Computed values

| Crystal | Symmetry | Method | Remark | ΔE_mix vs. C2/m Ca2FeN2 and C2/m Ca2MnN2 [meV/atom] | Poisson's ratio (Voigt–Reuss–Hill average) | Polycrystalline longitudinal sound velocity [km/s] | Transverse sound velocity v_t of the polycrystalline aggregate [km/s] | θ_D^el [K] |
|---|---|---|---|---|---|---|---|---|
| FeMnCa4N4 | No. 8 | DFT-PBEsol | not the ground state | -0.779 | 0.260 | 6.356 | 3.620 | 488.0 |